orthorhombic CaMgMn4O10 (calcium magnesium manganese oxide) [Amm2]
functional: DFT (r2SCAN)
remark: not the ground state
unit-cell volume: 413.5 Å³
number of atoms in the cell: 32
volume per atom: 12.92 Å³

Ni6SbTe2 [I4mm]
functional: optB88-vdW
unit-cell volume: 281.7 Å³
number of formula units Z: 2

tetragonal intermetallic CrRh4 [I4/mmm]
functional: LAK
unit-cell volume (Z = 2): 140.0 Å³

orthorhombic RbCuO2 (rubidium copper oxide) [Cmcm]
functional: DFT-PBEsol
unit-cell volume: 307.8 Å³
number of atoms in the cell: 16

tetragonal In3AsSb2 [I-4m2]
functional: PET-OMat-S (machine-learned potential)
unit-cell volume: 409.8 Å³
number of formula units Z: 2

PbSnSe2 [R-3m]
functional: DFT-PBEsol
unit-cell volume (hexagonal axes): 328.3 Å³
number of atoms in the cell: 12

monoclinic intermetallic Sc5Fe [C2/m]
functional: DFT (r2SCAN)
unit-cell volume (12 atoms): 259.5 Å³
volume per atom: 21.62 Å³

FeB-type HfSi [Pnma]
functional: DFT (r2SCAN)
unit-cell volume: 135.4 Å³
number of atoms in the cell: 8

tetragonal Sc2AsBi [P4/mmm]
functional: DFT (r2SCAN)
unit-cell volume: 95.86 Å³
number of formula units Z: 1
volume per atom: 23.96 Å³

YAg2 [I4/mmm]
functional: BEEF-vdW
unit-cell volume (6 atoms): 133.8 Å³
volume per atom: 22.30 Å³

orthorhombic intermetallic HfNiZn2 [Cmcm]
functional: DFT (r2SCAN)
unit-cell volume (16 atoms): 239.7 Å³
volume per atom: 14.98 Å³

rock-salt SnS [Fm-3m]
functional: r2SCAN+SOC
unit-cell volume: 194.8 Å³
number of atoms in the cell: 8

hexagonal YAgSi (yttrium silver silicide) [P63/mmc]
functional: hybrid DFT (HSE06)
unit-cell volume: 124.3 Å³
number of atoms in the cell: 6

monoclinic Cr(SO4)F [C2/c]
functional: r2SCAN+U
unit-cell volume: 320.6 Å³
number of formula units Z: 4
volume per atom: 11.45 Å³

SrLaCo2Si2 [P4mm]
functional: DFT (r2SCAN)
unit-cell volume (Z = 1): 133.6 Å³

monoclinic In4AlP2Sb3 [Cm]
functional: SevenNet-l3i5 (machine-learned potential)
unit-cell volume (20 atoms): 615.9 Å³
volume per atom: 30.80 Å³

SrCu3Al5 [Cmcm]
functional: DFT (r2SCAN)
unit-cell volume (Z = 4): 635.8 Å³

TlAg6Te4 [I4/mmm]
functional: r2SCAN+rVV10
unit-cell volume: 566.3 Å³
number of atoms in the cell: 22

RaSr2Cd6As6 [P-31m]
functional: PET-MAD-S 1.6 (machine-learned potential)
unit-cell volume (15 atoms): 405.7 Å³

rhombohedral ordered AlSe0.5S0.5 [R3m]
functional: DFT (LDA)
unit-cell volume (hexagonal axes, 24 atoms): 535.7 Å³

HfNi6Al [P4/mmm]
functional: r2SCAN+SOC
unit-cell volume: 93.95 Å³
number of atoms in the cell: 8
volume per atom: 11.74 Å³

ZnAl2O4 spinel
functional: hybrid DFT (HSE06)
unit-cell volume (56 atoms): 529.4 Å³

rhombohedral NaCrTe2 (sodium chromium telluride) [R-3m]
functional: DFT (r2SCAN)
unit-cell volume (hexagonal axes, 12 atoms): 380.4 Å³
volume per atom: 31.70 Å³

cubic intermetallic Ir3Cd7 [Im-3m]
functional: DFT (r2SCAN)
unit-cell volume (40 atoms): 841.5 Å³

orthorhombic CsCuBr3 (cesium copper bromide) [C2221]
functional: DFT (r2SCAN)
unit-cell volume (Z = 8): 1255 Å³
volume per atom: 31.38 Å³

monoclinic intermetallic V4Cr3Mo2 [Cm]
functional: SevenNet-l3i5 (machine-learned potential)
unit-cell volume (18 atoms): 237.8 Å³
volume per atom: 13.21 Å³

tetragonal intermetallic MoMn2FeSn8 [P422]
functional: DFT (r2SCAN)
unit-cell volume: 249.1 Å³
number of atoms in the cell: 12
volume per atom: 20.76 Å³

rokühnite (FeCl2·2H2O)
functional: r2SCAN+rVV10
unit-cell volume (Z = 2): 215.1 Å³
volume per atom: 11.95 Å³

rhombohedral NaSr7Ru2O12 (sodium strontium ruthenium oxide) [R32]
functional: DFT (r2SCAN)
unit-cell volume (hexagonal axes): 952.4 Å³
number of atoms in the cell: 66

triclinic AgZnInSeS2 [P1]
functional: SevenNet-0+D3(BJ) (machine-learned potential)
unit-cell volume (Z = 2): 283.4 Å³
volume per atom: 23.61 Å³

orthorhombic intermetallic TiTa3 [Immm]
functional: DFT (r2SCAN)
unit-cell volume (Z = 2): 142.6 Å³
volume per atom: 17.82 Å³

trigonal Ba3ZrNb2O9 (barium zirconium niobium oxide) [P-3m1]
functional: MACE-MPA-0 (machine-learned potential)
unit-cell volume (Z = 1): 220.2 Å³